Formula & Symmetry & System & Theory & Remark & Result \\
\hline
CsS$_2$Sc & #194 & - & DFT-HSE06 & - & calculated minimum direct energy gap 3.502 eV \\
F$_5$PZn$_4$ & #63 & - & r2SCAN+rVV10 & - & ρ 4.59 g cm⁻³; E$_{hull}$ (compound itself excluded from the hull) 58 meV/atom; crystal binding energy relative to isolated atoms 3.44 eV/atom \\
Sr0.5Pb0.5SnO3/BaHf0.25Ge0.75O3 on KTaO3(001) & - & - & a dielectric-dependent hybrid + SOC & - & valence-band offset (Sr$_{0.5}$Pb$_{0.5}$SnO$_3$ minus BaHf$_{0.25}$Ge$_{0.75}$O$_3$) 0.651 eV; calculated energy gap of Sr$_{0.5}$Pb$_{0.5}$SnO$_3$ 3.373 eV; calculated energy gap of BaHf$_{0.25}$Ge$_{0.75}$O$_3$ 3.569 eV \\
BrCl$_3$Rb & #1 & - & r2SCAN+rVV10 shifted to the HSE06 gap & - & long-wavelength refractive index 1.94; high-frequency relative permittivity 3.77; real part of the complex refractive index at 589 nm 2.05; zero-frequency electronic birefringence Δn(0) 0.703; optical birefringence at 589 nm 0.853; ν$_d$ 11 \\
a-Si$_{90}$H$_{10}$ (at.%, density 2.382 g/cm³) & - & - & r2SCAN+rVV10 & a learned potential made the glass & harmonic phonon specific heat at 500 K 0.868 J/(g K); harmonic phonon specific heat at 600 K 0.895 J/(g K) \\
Ba$_2$FO$_3$Sc & #107 & $\mathrm{Cr_{Sc}}$ center & r2SCAN with HSE06 band edges & - & PL band width W(300 K) for electron capture by the +1 state 0.76 eV \\
MnPSe$_3$ & #12 & - & r2SCAN+rVV10 & - & E above hull 0.0 meV/atom; crystal binding energy relative to isolated atoms 3.53 eV/atom; ρ 4.54 g cm⁻³ \\
ordered Ta$_{0.5}$Nb$_{0.5}$TiC & #156 & - & DFT-r2SCAN & - & c-axis resistivity scaling figure of merit (ρ$_{0λ}$) 8.788 10⁻¹⁶ Ω m² \\
O$_{12}$Te$_3$Tl$_2$V & #166 & - & DFT-r2SCAN & - & in-plane (ab) hole effective mass 23 m_e; effective hole mass along the crystallographic c axis 24 m_e \\
Au$_4$CaLaZn$_2$ & #123 & - & DFT-r2SCAN & - & average Bader volume of Ca 12.1 Å^3; average Bader volume of La 19.9 Å^3; average Bader volume of Au 25.6 Å^3; average Bader volume of Zn 16.4 Å^3 \\
Cs2WS4 & Pnma & - & r2SCAN+rVV10 & - & ΔE(VB1–VB2) 0.00 eV \\
FeN$_2$ & #58 & - & DFT-r2SCAN & - & Fe root mean square displacement (1D RMSD) at 298 K 0.052 angstrom; N root mean square displacement (1D RMSD) at 298 K 0.059 angstrom \\
O$_8$Sn$_3$Ti & #71 & $\mathrm{H_{i}}$ center & DFT-HSE06 & further charges may be stable & luminescence band width at 300 K for capture of a hole by the defect with charge 0 0.68 eV \\
zircon-type AsO$_4$Sc & - & - & DFT-r2SCAN & - & in-plane (ab) hole effective mass 2.1 m_e; effective hole mass along the crystallographic c axis 6.2 m_e \\
FeMn$_3$ & #47 & - & r2SCAN, with independent particles & - & imaginary part of the film's refractive index at 193 nm 1.83; film n at 193 nm 1.30; thickness for OD 3 at 193 nm 60 nm \\
Nb$_3$O$_6$Zr & #148 & (11$\bar{2}$0) surface, outermost layer O, subsurface O, NbO and NbO & DFT-r2SCAN & - & mean in-plane tensile surface stress -0.5 N/m \\
Cs$_4$O$_4$Sn & #14 & - & DFT-HSE06 & - & calculated minimum direct energy gap 4.11 eV; calculated energy gap including spin-orbit interaction 4.11 eV; calculated minimum direct band gap with spin-orbit coupling 4.11 eV \\
Mo3S2Se4 & Cm & - & rev-vdW-DF2 & doubtful & average electron effective mass 0.62 m_e \\
Mg$_{23}$TeY$_6$ & #225 & - & DFT-r2SCAN & - & imaginary part of the interband dielectric function at 0.5 eV 76; imaginary part of the interband dielectric function at 0.75 eV 72; imaginary part of the interband dielectric function at 1 eV 51; imaginary part of the interband dielectric function at 1.25 eV 41; imaginary part of the interband dielectric function at 1.5 eV 24; imaginary part of the interband dielectric function at 2 eV 21 \\
HfRhTi & #129 & - & DFT-r2SCAN & - & shortest Ti–Rh distance 2.68 angstrom; shortest Hf–Rh distance 2.83 angstrom \\
Cd$_2$SSe$_2$Zn & #36 & $\mathrm{F_{S}}$ center & DFT-HSE06 & further charges may be stable & charge-state transition level (+1/-1) referenced to the VBM 1.97 eV; charge-state transition level (+1/-1) under the CBM 0.06 eV \\
N$_4$Y$_3$Zr$_2$ & #164 & - & DFT-HSE06 & - & highest Y on-site moment magnitude within atom-centered spheres 0.12 μ_B \\
amorphous Al2SiO5 & - & Cl on O's site, mean over sites & DFT-HSE06 & this method missed its lab check; a learned potential made the glass; HSE06 spreads holes too much in silica; only 1 of 6 sites gave a value & E$_{vert}$(0→+1) referenced to the valence band maximum 2.08 eV; 0 → +1 charge transition level below the conduction band bottom, atoms fixed in the relaxed structure of charge state 0 3.69 eV; E$_{vert}$(-1→0) referenced to the valence band maximum 0.42 eV; -1 → 0 charge transition level below the conduction band bottom, atoms fixed in the relaxed structure of charge state -1 5.34 eV \\
InSbTi$_6$ & #38 & - & DFT-r2SCAN & - & ΔE$_f$ -0.3 eV/atom \\